DFT results

crystal & space group & theory & unit cell volume [Å³] & number of atoms in the cell \\
\hline
NaBiS2 & I41/amd & r2SCAN+rVV10 & 368.0 & 16 \\